Calculated properties

Au1 Ga3 Y2 in P3m1 by r2SCAN → magnetic moment 0.00 μB per formula unit
Li2SiAs2 in Pna21 by r2SCAN → magnetic moment 0.00 μB per formula unit
Ag1 As1 Au1 Mn1 Te4 in I$\bar{4}$ by PBEsol (remark: another spin order may be lower) → magnetic moment 4.00 μB per formula unit
Al1 Cu2 Ti1 in P4/mmm by rMS-RPBEl (remark: another spin order may be lower) → magnetic moment 0.95 μB per formula unit
Ac1 As2 Ni2 in P2$_{1}$/m by r2SCAN → magnetic moment 0.00 μB per formula unit
F4 Na2 O1 V1 in C2/c by r²SCAN+U → magnetic moment 1.00 μB per formula unit
Cr1 O4 V2 in P4$_{1}$22 by r²SCAN+U → magnetic moment 0.00 μB per formula unit
Ca2 H1 Sb1 in P4/nmm by r2SCAN → magnetic moment 0.00 μB per formula unit
Cr1 N4 Si2 in Fd$\bar{3}$m by r2SCAN → magnetic moment 0.00 μB per formula unit
Pb1 Te1 in P6$_{3}$/mmc by r²SCAN+rVV10 → magnetic moment 0.00 μB per formula unit
Pt8 Ti1 in I4/mmm by r²SCAN+rVV10 → magnetic moment 0.00 μB per formula unit
B6 Na2 Zn1 in P4/mmm by r2SCAN → magnetic moment 0.00 μB per formula unit